crystal; symmetry; functional; remark; result
thallium palladium fluoride Tl2PdF5; P4/mmm; r2SCAN; -; "crystallographic density Dx 6.63 g/cc; energy relative to the most stable decomposition products 47 meV/atom"
amorphous Zr0.65Nb0.35O2.17; -; r2SCAN+rVV10; a learned potential made the glass; "dens. 5.040 g/cc; E-modulus 114 GPa; cation coordination number (mean) 6.17; average distance between bonded atoms 2.075 Å; formation energy relative to the pure elements -3.34 eV/atom"
Zr3Ti3CoSeS; P-6; r2SCAN; -; "crystallographic density Dx 6.475 g/cc; average nearest-neighbor distance ⟨dNN⟩ 2.588 Å; unit-cell parameter a 7.069 Å; unit cell dimension c 3.481 Å; mean bond length at the Se site for 9-fold coordination 2.784 Å; mean bond length at the S site for 9-fold coordination 2.708 Å"
amorphous B0.58Si0.2Al0.16P0.06O1.66; -; r2SCAN+rVV10; a learned potential made the glass; "dens. 2.093 g/cc; E-modulus 44.148 GPa; cation coordination number (mean) 3.453; average distance between bonded atoms 1.509 Å; formation energy relative to the pure elements -2.700 eV/atom"